DFT results

According to r2SCAN shifted to the HSE06 gap, Al4GeS7 (space group Pmn21) has a long-wavelength refractive index of 2.18, an optical dielectric constant of 4.74, an optical constant n at 589 nm of 2.27, a double refraction at long wavelengths of 0.050, a birefringence at a wavelength of 589 nm of 0.058 and an Abbe number (ν$_d$) of 17. According to r2SCAN+rVV10 shifted to the HSE06 gap, Rb2KInBr4 (space group P2/m) has a long-wavelength refractive index of 1.78, an optical dielectric constant of 3.17, an optical constant n at 589 nm of 1.83, a double refraction at long wavelengths of 0.008, a birefringence at a wavelength of 589 nm of 0.007 and an Abbe number (ν$_d$) of 19. At the r2SCAN+rVV10 shifted to the HSE06 gap level, InNa$_2$SbSe$_4$ (space group #10) shows a long-wavelength refractive index of 3.03, an optical dielectric constant of 9.17, an optical constant n at 589 nm of 3.73, a double refraction at long wavelengths of 0.306, a birefringence at a wavelength of 589 nm of 0.884 and a photon energy at which the direct absorption coefficient reaches 1 μm⁻¹ of 1.76 eV. According to r2SCAN shifted to the HSE06 gap, CoTaGe (space group #216) has a long-wavelength refractive index of 4.14, an optical dielectric constant of 17.2, an optical constant n at 589 nm of 5.04, a photon energy at which the direct absorption coefficient reaches 1 μm⁻¹ of 2.29 eV, a theoretical absorption edge offset above E$_g$ of 0.52 eV and a photon energy at which the direct absorption coefficient reaches 10 μm⁻¹ of 2.47 eV. According to r2SCAN shifted to the HSE06 gap, Ta$_2$Mg$_3$CaN$_6$ (space group #12) has a long-wavelength refractive index of 2.65, an optical dielectric constant of 7.02, an optical constant n at 589 nm of 2.89, a double refraction at long wavelengths of 0.244, a birefringence at a wavelength of 589 nm of 0.377 and a photon energy at which the direct absorption coefficient reaches 1 μm⁻¹ of 2.45 eV. At the r2SCAN shifted to the HSE06 gap level, W$_2$CuHoO$_8$ (space group #13) shows a long-wavelength refractive index of 2.41, an optical dielectric constant of 5.80, an optical constant n at 589 nm of 2.76, a double refraction at long wavelengths of 0.337, a birefringence at a wavelength of 589 nm of 0.553 and a photon energy at which the direct absorption coefficient reaches 1 μm⁻¹ of 2.29 eV. According to r2SCAN+rVV10 shifted to the HSE06 gap, BiO(NO3) (space group Pcca) has a long-wavelength refractive index of 2.12, an optical dielectric constant of 4.49, an optical constant n at 589 nm of 2.19, a double refraction at long wavelengths of 0.117, a birefringence at a wavelength of 589 nm of 0.131 and an Abbe number (ν$_d$) of 22. According to r2SCAN shifted to the HSE06 gap, SmP5O14 (space group P21/c, no. 14) has a long-wavelength refractive index of 1.61, an optical dielectric constant of 2.59, an optical constant n at 589 nm of 1.62, a double refraction at long wavelengths of 0.022, a birefringence at a wavelength of 589 nm of 0.023 and an Abbe number (ν$_d$) of 80. At the r2SCAN+rVV10 shifted to the HSE06 gap level, InEuCl$_3$ (space group #63) shows a long-wavelength refractive index of 1.91, an optical dielectric constant of 3.64, an optical constant n at 589 nm of 1.99, a double refraction at long wavelengths of 0.042, a birefringence at a wavelength of 589 nm of 0.071 and a photon energy at which the direct absorption coefficient reaches 1 μm⁻¹ of 2.44 eV. At the r2SCAN shifted to the HSE06 gap level, SnNpNa$_2$O$_6$ (space group #14) shows a long-wavelength refractive index of 2.03, an optical dielectric constant of 4.13, an optical constant n at 589 nm of 2.09, a double refraction at long wavelengths of 0.004, a birefringence at a wavelength of 589 nm of 0.004 and an Abbe number (ν$_d$) of 22. According to r2SCAN+rVV10 shifted to the HSE06 gap, C$_{14}$H$_{21}$BrO$_3$ (space group #4) has a long-wavelength refractive index of 1.68, an optical dielectric constant of 2.81, an optical constant n at 589 nm of 1.69, a double refraction at long wavelengths of 0.080, a birefringence at a wavelength of 589 nm of 0.086 and an Abbe number (ν$_d$) of 62. At the r2SCAN shifted to the HSE06 gap level, PtNi$_3$Tl$_2$Se$_6$ (space group #164) shows a long-wavelength refractive index of 3.85, an optical dielectric constant of 14.9, an optical constant n at 589 nm of 4.84, a double refraction at long wavelengths of 0.415, a birefringence at a wavelength of 589 nm of 0.695 and a photon energy at which the direct absorption coefficient reaches 1 μm⁻¹ of 1.46 eV.